Simulation summary

r2SCAN meta-GGA predicts that Mg₄SiN₄ in Cmcm has an electron mass in the lightest direction of 0.27 mₑ, an electron mass in the heaviest direction of 0.31 mₑ, an electrons' distance to the next band at their edge of 2.01 eV, an electrons' least distance to the next band, among the states near their edge of 1.82 eV, a distance from the electrons' edge to the other spin's of 0.00 eV and a hole mass in the lightest direction of 0.85 mₑ.